Cu3MnNi2O6 (P-3m1); PBE+U; unit cell volume 137.6 Å³; number of atoms in the cell 12; volume per atom 11.47 Å³
KBa3Mn6Ga2As8 (P-3m1); r2SCAN meta-GGA; unit cell volume (20 atoms) 492.6 Å³
Ge2S5Sb2 (Cm); DFT (PBEsol); unit cell volume 411.1 Å³; number of formula units Z 2
ordered Hg0.5Zn0.5S (Pmc21); DFT-LDA; unit cell volume (8 atoms) 172.0 Å³
cubic perovskite lead metagermanate; HSE06 hybrid DFT; unit cell volume 56.30 Å³; number of formula units Z 1; volume per atom 11.26 Å³
Mo5NbTaTi (Fmm2); r2SCAN meta-GGA; unit cell volume (32 atoms) 516.5 Å³; volume per atom 16.14 Å³
CrFeSb2 (P-3m1); MACE-MPA-0 (machine-learned potential); unit cell volume (4 atoms) 75.43 Å³
Al4PAsSb2 (Pm); PET-OMat-S (machine-learned potential); unit cell volume (8 atoms) 206.8 Å³
Al2CdO6Sn (P-6m2); SevenNet-l3i5 (machine-learned potential); unit cell volume 126.7 Å³; number of formula units Z 1
GePt4V (P-6m2); r2SCAN meta-GGA; unit cell volume (6 atoms) 90.88 Å³
HfO2 (Pbcn); r2SCAN meta-GGA; unit cell volume 145.2 Å³; number of formula units Z 4; volume per atom 12.10 Å³
AsIn2P (P-4m2); r2SCAN meta-GGA; unit cell volume 108.3 Å³; number of formula units Z 1
half-Heusler BeLiN; r2SCAN meta-GGA; unit cell volume 81.60 Å³; number of atoms in the cell 12
IrSi2 (P4/mbm); r2SCAN meta-GGA; unit cell volume 268.0 Å³; number of atoms in the cell 18
ordered Mg0.5Cd0.5S0.25Te0.75 (Cm); BEEF-vdW; unit cell volume (16 atoms) 525.7 Å³
triplite-type Co2FO4P (C2/c); r²SCAN+U; unit cell volume 713.0 Å³; number of formula units Z 8
Au2BaSi2 (I4/mmm); HISS+SOC; unit cell volume 208.6 Å³; number of formula units Z 2
Cs3RbTeSSe4 (Cm); DFT (PBEsol); unit cell volume (20 atoms) 717.9 Å³
C6H4BrN3 (Fdd2); HSE06+D3(BJ); unit cell volume (Z = 16) 2686 Å³
cubic boron arsenide (F-43m); MACE-MPA-0 (machine-learned potential); unit cell volume 111.0 Å³; number of atoms in the cell 8; volume per atom 13.88 Å³
LaSnAlTiO6 (F-43m); r2SCAN meta-GGA; unit cell volume 456.2 Å³; number of formula units Z 4
PbS2Sn (Imma); MACE-MPA-0 (machine-learned potential); unit cell volume 837.4 Å³; number of atoms in the cell 32; volume per atom 26.17 Å³
3R-tungsten disulfide; r²SCAN+rVV10; unit cell volume (hexagonal axes, 9 atoms) 162.6 Å³; volume per atom 18.06 Å³
NbNi2Ti3 (Fmm2); HSE06 hybrid DFT; unit cell volume (24 atoms) 353.2 Å³
PbPt7 (Fm-3m); PET-OMAD-S (machine-learned potential); unit cell volume (Z = 4) 508.7 Å³; volume per atom 15.90 Å³
N8TaTi7 (Fm-3m); r2SCAN meta-GGA; unit cell volume 617.0 Å³; number of formula units Z 4
LaHfCoAu (Amm2); DFT (PBEsol); unit cell volume (Z = 2) 162.2 Å³
InBN2 (P-6m2); rev-vdW-DF2; unit cell volume (Z = 1) 60.95 Å³
Ca2O6PbZr (R3); SevenNet-0 (machine-learned potential); unit cell volume (hexagonal axes) 425.1 Å³; number of atoms in the cell 30
HgMg3S2Se2 (P3m1); MACE-MPA-0 (machine-learned potential); unit cell volume 209.5 Å³; number of formula units Z 1; volume per atom 26.19 Å³
K2O10S3 (C2); r2SCAN meta-GGA; unit cell volume 469.2 Å³; number of formula units Z 2
GeSi9 (R3m); HSEsol; unit cell volume (hexagonal axes) 602.2 Å³; number of formula units Z 3